| Crystal | Space group | Theory | Result |
|---|---|---|---|
| RbAuS2O8 | P-1 | mBEEF | volume of the conventional unit cell (12 atoms) 182.1 Å³ |
| Mg3Zn2O5 | Immm | rigid-ion Morse (force field) | volume of the conventional unit cell 186.7 Å³; number of formula units Z 2 |
| Li3ZnAlS4 | Pc | r²SCANh | cell volume 331.7 Å³; number of atoms in the cell 18 |
| Sr2ZrAlO6 | Fm-3m | MACE-MPA-0 (machine-learned potential) | unit cell volume 516.0 Å³; number of formula units Z 4 |
| Hf2ZrC3 | P-3m1 | DFT-PBE | volume of the unit cell (Z = 1) 76.53 Å³ |
| LiCuMg2O4 | C2/c | DFT (r2SCAN) | unit cell volume 296.6 Å³; number of formula units Z 4; volume per atom 9.270 Å³ |
| rhombohedral Bi2Te3 | R-3m | r²SCAN-L | cell volume V (hexagonal axes) 556.6 Å³; number of formula units Z 3 |
| AlIn3P2Sb2 | Cm | DFT-PBE | volume of the unit cell 472.7 Å³; number of formula units Z 2; volume per atom 29.54 Å³ |
| TiNi6Ge | P4/mmm | rMS-RPBEl | cell volume 90.15 Å³; number of atoms in the cell 8 |
| GeSiC | P3m1 | GFN1-xTB (tight binding) | cell volume (Z = 2) 92.21 Å³ |
| BaZnW2Te6 | P2 | DFT (r2SCAN) | volume of the unit cell (Z = 8) 2628 Å³ |
| FeOsO4 | I41md | r²SCAN+U | volume of the conventional unit cell 255.6 Å³; number of formula units Z 4 |